Q: What does r²SCAN+U give for Bi<sub>2</sub>CuMnO<sub>6</sub> (#12)?
A: The total spin moment is 0.00 μB/formula unit.

Task: estimate the PBE0 result for AcZrNbO<sub>6</sub> (#149).
Answer: total spin moment 0.00 μB/formula unit

Task: estimate the HSE12s result for trigonal K₂RuCl₆ (P-3m1, #164) (remark: another spin order may be lower).
Answer: magnetic moment per formula unit 2.00 μB

Task: estimate the DFT (PBEsol) result for LuNiSn<sub>4</sub> (#63).
Answer: net magnetic moment 0.00 μB/formula unit

Task: estimate the DFT (r2SCAN) result for Cr<sub>3</sub>Pt (#223).
Answer: total spin moment per formula unit 0.00 μB

Task: estimate the DFT (r2SCAN) result for RuVO<sub>4</sub> (#113).
Answer: magnetic moment per formula unit 0.00 μB

Task: estimate the PBE+U result for Ag<sub>2</sub>VAlO<sub>4</sub> (#74).
Answer: net moment m per formula unit 0.00 μ_B

Q: What does DFT (r2SCAN) give for Nb8Ga3N4 (P-6m2)?
A: The total spin moment per formula unit is 0.00 μB.

Task: estimate the r²SCAN+rVV10 result for K<sub>2</sub>V(BO<sub>3</sub>)<sub>2</sub> (#166) (remark: the magnetic order is undecided).
Answer: magnetic moment 1.00 μB per formula unit

Q: What does DFT (r2SCAN) give for BeAl<sub>4</sub>B<sub>7</sub> (#187)?
A: The total magnetic moment is 0.00 μB per formula unit.

Q: What does hybrid DFT (HSE06) give for TiMoCN (P3m1) (remark: another spin order may be lower)?
A: The total spin moment is 1.00 μB per formula unit.

Q: What does r²SCAN+rVV10 give for InOBr (#87)?
A: The total magnetic moment is 0.00 μB/formula unit.